Q: What does r2SCAN+rVV10 give for amorphous AlSiLaOxNy (Al:Si:La = 55:30:15, O:N = 74:26) (remark: a learned potential made the glass)?
A: The isochoric specific heat capacity from harmonic phonons at 500 K is 0.758 J g⁻¹ K⁻¹ and the isochoric specific heat capacity from harmonic phonons at 600 K is 0.800 J g⁻¹ K⁻¹.

Task: estimate the r2SCAN shifted to the HSE06 gap result for Ga2Y4O9 [Pbcn].
Answer: long-wavelength limit of the optical refractive index n∞ 1.93, high-frequency dielectric constant 3.73, refractive index at 589 nm 1.96, optical anisotropy Δn in the long-wavelength limit 0.035, birefringence (λ = 589 nm) 0.036 and V-number 45

Task: estimate the r2SCAN+rVV10 shifted to the HSE06 gap result for C8H4F4N2O4 [C2/c].
Answer: direct-transition absorption onset at α = 1 × 10⁴ cm⁻¹ 4.02 eV, calculated E_onset − Eg 0.08 eV, direct-transition absorption onset at α = 10 × 10⁴ cm⁻¹ 5.05 eV, direct optical absorption coefficient α at λ = 589 nm 0.00 per μm and ideal PCE at 0.5 μm absorber thickness (direct transitions only) 0.0 %

Q: What does r2SCAN meta-GGA give for Zn8Au2Pt [C2/m]?
A: The reflectivity (450 nm) is 62 %, the reflectivity (550 nm) is 67 %, the reflectivity (633 nm) is 73 % and the reflectivity (650 nm) is 74 %.

Q: What does GGA-PBEsol give for Al8Cu3CoRu4 [Amm2]?
A: The D(E) averaged from about 0.4 eV below to about 0.4 eV above EF is 0.420 states/eV per atom.

Task: estimate the r2SCAN+U result for Mn5LaSr4O15 [P-1].
Answer: cell volume per atom 11.2 Å^3/atom

Q: What does GGA-PBEsol give for the point defect Te_Se[0] in BaTeSe2 [C2/c] (32-site supercell)?
A: The calculated HOMO-LUMO gap is 0.083 eV.

Task: estimate the r2SCAN with HSE06 band edges result for N on O's site in MgSO4 [Pnma] (site 4c at 0.35 0.25 0.46, in the growth that favours it most).
Answer: formation energy in the +1 charge state with the Fermi level at the valence band maximum 2.27 eV, formation energy in the 0 charge state with the Fermi level at the valence band maximum 3.42 eV and formation energy in the -1 charge state with the Fermi level at the valence band maximum 6.45 eV